First-principles data

| Compound | Space group | Theory | Result |
|---|---|---|---|
| YTi3Fe8 | R3m | r²SCAN | principal EFG component Vzz at the Y site -0.24 ×10²¹ V/m²; EFG asymmetry (Y) 0.00 |
| Y2ZrAu6 | C2/m | r²SCAN | principal EFG component Vzz at the Y site 2.09 ×10²¹ V/m²; EFG asymmetry (Y) 0.60; principal EFG component Vzz at the Zr site -1.30 ×10²¹ V/m²; EFG asymmetry (Zr) 0.77; modulus of the zirconium nuclear quadrupole coupling e²Qq/h 5.54 MHz; highest zero-field quadrupole resonance frequency of the Zr nuclei 1.52 MHz |
| ordered AuBr1.5Cl0.5 | P-1 | r2SCAN+rVV10 | principal EFG component Vzz at the Cl site 29.4 ×10²¹ V/m²; EFG asymmetry (Cl) 0.06; modulus of the chlorine nuclear quadrupole coupling e²Qq/h 58.0 MHz; highest zero-field quadrupole resonance frequency of the Cl nuclei 29.0 MHz |
| Rb2SmYSe4 | P2/m | r2SCAN+rVV10 | principal EFG component Vzz at the Y site 1.25 ×10²¹ V/m²; EFG asymmetry (Y) 0.18 |
| Zr6Al2P | P-62m | r²SCAN | principal EFG component Vzz at the Al site 2.75 ×10²¹ V/m²; EFG asymmetry (Al) 0.00; modulus of the aluminum nuclear quadrupole coupling e²Qq/h 9.74 MHz; highest zero-field quadrupole resonance frequency of the Al nuclei 2.92 MHz; principal EFG component Vzz at the P site -2.31 ×10²¹ V/m²; EFG asymmetry (P) 0.00 |
| KNaBeI4 | P21/m | r2SCAN+rVV10 | principal EFG component Vzz at the K site -0.63 ×10²¹ V/m²; EFG asymmetry (K) 0.21; modulus of the potassium nuclear quadrupole coupling e²Qq/h 0.920 MHz; highest zero-field quadrupole resonance frequency of the K nuclei 0.463 MHz; principal EFG component Vzz at the Na site 0.37 ×10²¹ V/m²; EFG asymmetry (Na) 0.62 |
| Na2BaSr2Sn2 | R-3m | r²SCAN | principal EFG component Vzz at the Na site 1.61 ×10²¹ V/m²; EFG asymmetry (Na) 0.00; modulus of the sodium nuclear quadrupole coupling e²Qq/h 4.05 MHz; highest zero-field quadrupole resonance frequency of the Na nuclei 2.03 MHz; principal EFG component Vzz at the Ba site 2.69 ×10²¹ V/m²; EFG asymmetry (Ba) 0.00 |
| YbSn | P4/mmm | r²SCAN | principal EFG component Vzz at the Sn site -21.8 ×10²¹ V/m²; EFG asymmetry (Sn) 0.00 |
| Mg2SnTa2O8 | C2/c | r²SCAN | principal EFG component Vzz at the Mg site 1.55 ×10²¹ V/m²; EFG asymmetry (Mg) 0.51; modulus of the magnesium nuclear quadrupole coupling e²Qq/h 7.47 MHz; highest zero-field quadrupole resonance frequency of the Mg nuclei 2.14 MHz; principal EFG component Vzz at the Sn site -3.40 ×10²¹ V/m²; EFG asymmetry (Sn) 0.42 |
| Y2HfIr4Ge3 | P-4m2 | r²SCAN | principal EFG component Vzz at the Y site 2.49 ×10²¹ V/m²; EFG asymmetry (Y) 0.11; EFG asymmetry (Hf) 0.00 |
| Ca2Rh2Zn | Immm | r²SCAN | principal EFG component Vzz at the Zn site 9.09 ×10²¹ V/m²; EFG asymmetry (Zn) 0.48; modulus of the zinc nuclear quadrupole coupling e²Qq/h 26.8 MHz; highest zero-field quadrupole resonance frequency of the Zn nuclei 7.72 MHz |
| La2ZnO4 | Pnma | r²SCAN | principal EFG component Vzz at the Zn site 20.0 ×10²¹ V/m²; EFG asymmetry (Zn) 0.23; modulus of the zinc nuclear quadrupole coupling e²Qq/h 59.0 MHz; highest zero-field quadrupole resonance frequency of the Zn nuclei 17.5 MHz |
| RaCuCmSe3 | Cmcm | r2SCAN+rVV10 | principal EFG component Vzz at the Ra site -4.61 ×10²¹ V/m²; EFG asymmetry (Ra) 0.22; principal EFG component Vzz at the Cu site -1.21 ×10²¹ V/m²; EFG asymmetry (Cu) 0.33; modulus of the copper nuclear quadrupole coupling e²Qq/h 6.45 MHz; highest zero-field quadrupole resonance frequency of the Cu nuclei 3.28 MHz |
| Sr2IrNbO6 | Fm-3m | r²SCAN | principal EFG component Vzz at the Sr site 0.00 ×10²¹ V/m²; principal EFG component Vzz at the Ir site 0.00 ×10²¹ V/m²; principal EFG component Vzz at the Nb site 0.00 ×10²¹ V/m²; principal EFG component Vzz at the O site 7.10 ×10²¹ V/m²; EFG asymmetry (O) 0.00; modulus of the oxygen nuclear quadrupole coupling e²Qq/h 4.40 MHz |
| Y2GeBr2 | P-3m1 | r2SCAN+rVV10 | principal EFG component Vzz at the Br site -2.20 ×10²¹ V/m²; EFG asymmetry (Br) 0.00; modulus of the bromine nuclear quadrupole coupling e²Qq/h 16.4 MHz; highest zero-field quadrupole resonance frequency of the Br nuclei 8.22 MHz |
| Sc5Bi4Te | I4/m | r2SCAN+rVV10 | principal EFG component Vzz at the Bi site -1.63 ×10²¹ V/m²; EFG asymmetry (Bi) 0.06; modulus of the bismuth nuclear quadrupole coupling e²Qq/h 16.6 MHz; highest zero-field quadrupole resonance frequency of the Bi nuclei 2.76 MHz; principal EFG component Vzz at the Te site -0.06 ×10²¹ V/m²; EFG asymmetry (Te) 0.00 |
| C12H8O4Pb | C2/c | r2SCAN+rVV10 | principal EFG component Vzz at the Pb site -24.1 ×10²¹ V/m²; EFG asymmetry (Pb) 0.81 |
| SrPdAu4 | F-43m | r²SCAN | principal EFG component Vzz at the Sr site 0.00 ×10²¹ V/m²; principal EFG component Vzz at the Pd site 0.00 ×10²¹ V/m² |
| BaZnOSe | Cmcm | r²SCAN | principal EFG component Vzz at the Se site -16.6 ×10²¹ V/m²; EFG asymmetry (Se) 0.72 |
| Cu15Zn4Si | P4/mmm | r²SCAN | principal EFG component Vzz at the Si site -0.07 ×10²¹ V/m²; EFG asymmetry (Si) 0.00 |
| Na2EuP4O12 | P4/nbm | r²SCAN | principal EFG component Vzz at the Na site 1.72 ×10²¹ V/m²; EFG asymmetry (Na) 0.80; modulus of the sodium nuclear quadrupole coupling e²Qq/h 4.33 MHz; highest zero-field quadrupole resonance frequency of the Na nuclei 2.38 MHz; principal EFG component Vzz at the Eu site 4.21 ×10²¹ V/m²; EFG asymmetry (Eu) 0.00 |
| Rh4PdPt3 | C2/m | r²SCAN | principal EFG component Vzz at the Pd site 1.07 ×10²¹ V/m²; EFG asymmetry (Pd) 0.03; modulus of the palladium nuclear quadrupole coupling e²Qq/h 17.1 MHz; highest zero-field quadrupole resonance frequency of the Pd nuclei 5.13 MHz |
| Zr2S3 | P-31c | r²SCAN | principal EFG component Vzz at the S site -1.61 ×10²¹ V/m²; EFG asymmetry (S) 0.36; modulus of the sulfur nuclear quadrupole coupling e²Qq/h 2.70 MHz; highest zero-field quadrupole resonance frequency of the S nuclei 1.38 MHz |
| CaIn2S4 | Cmcm | r²SCAN | principal EFG component Vzz at the Ca site 2.43 ×10²¹ V/m²; EFG asymmetry (Ca) 0.48; modulus of the calcium nuclear quadrupole coupling e²Qq/h 2.40 MHz; highest zero-field quadrupole resonance frequency of the Ca nuclei 0.501 MHz; principal EFG component Vzz at the In site -12.0 ×10²¹ V/m²; EFG asymmetry (In) 0.07 |